DFT-HSE06 predicts that Ba4 Br5 P1 (#71) has a conventional cell volume (20 atoms) of 803.2 Å³ and a volume per atom of 40.16 Å³. r2SCANh gives hashemite (BaCrO4) a cell volume of 367.7 Å³ and a number of formula units Z of 4. DFT-PBEsol gives the calcium bismuth sulfide Ca2BiS (#166) a unit cell volume (hexagonal axes) of 321.9 Å³ and a number of atoms in the cell of 12. DFT-PBEsol gives the potassium calcium arsenide KCaAs (#129) a unit cell volume (Z = 2) of 194.3 Å³. DFT-r2SCAN gives kesterite Cu2ZnGeS4 (#82) a unit cell volume (Z = 2) of 296.5 Å³ and a volume per atom of 18.53 Å³. DFT-HSE06 gives MoAgPt intermetallic (#65) a conventional cell volume of 188.7 Å³ and a number of atoms in the cell of 12. r2SCAN+rVV10 gives epsilon-TiH2 (I4/mmm) a unit cell volume of 42.30 Å³ and a number of atoms in the cell of 6. AM05 gives CsGeO6I (P312) a cell volume of 157.4 Å³ and a number of formula units Z of 1. DFT-r2SCAN gives IrCu2 intermetallic (#164) a cell volume V of 38.13 Å³ and a number of atoms in the cell of 3. DFT-HSE06 predicts that Br1 Cl1 Cs1 In1 O3 Te1 (#14) has a volume of the conventional unit cell (Z = 4) of 987.2 Å³. PET-OMAD-S (machine-learned potential) predicts that the potassium rubidium sulfide KRbS (#131) has a unit cell volume (6 atoms) of 212.6 Å³. DFT-r2SCAN predicts that the cesium copper bromide CsCu2Br3 (#63) has a conventional cell volume of 725.6 Å³, a number of atoms in the cell of 24 and a volume per atom of 30.23 Å³. DFT-PBE gives WCu intermetallic (#166) a unit cell volume (hexagonal axes) of 86.64 Å³ and a number of atoms in the cell of 6. DFT-HSE06 gives PbHg4Te5 (I-4m2) a cell volume of 754.5 Å³ and a number of formula units Z of 2. DFT-r2SCAN gives the barium palladium oxide Ba4PdO6 (#167) a conventional cell volume (hexagonal axes) of 1150 Å³, a number of formula units Z of 6 and a volume per atom of 17.42 Å³. DFT-PBEsol predicts that FeAs2 (Pnnm) has a unit cell volume (Z = 2) of 88.55 Å³. DFT-r2SCAN predicts that the silver magnesium gallium telluride AgMgGaTe3 (#8) has a cell volume V (12 atoms) of 381.4 Å³. DFT-PBEsol predicts that the cadmium zinc selenide Cd3Zn2Se5 (#119) has a unit cell volume (20 atoms) of 515.6 Å³ and a volume per atom of 25.78 Å³. r2SCAN+U gives the barium iron oxide BaFe2O4 (#36) a unit cell volume (56 atoms) of 872.5 Å³ and a volume per atom of 15.58 Å³. DFT-PBE predicts that As1 Cl1 Hg2 (#160) has a unit cell volume (hexagonal axes, Z = 3) of 388.1 Å³. DFT-r2SCAN predicts that CaPd2As (Pnma) has a volume of the conventional unit cell of 296.3 Å³ and a number of formula units Z of 4. DFT-r2SCAN gives Ni3Au6Sn2Bi intermetallic (#156) a unit-cell volume of 222.8 Å³, a number of atoms in the cell of 12 and a volume per atom of 18.57 Å³. DFT-PBEsol predicts that SnGeO4 (P-421m) has a cell volume V of 129.2 Å³ and a number of atoms in the cell of 12. DFT (LDA) predicts that PbCdTe2 (R3m) has a conventional cell volume (hexagonal axes) of 424.8 Å³ and a number of atoms in the cell of 12.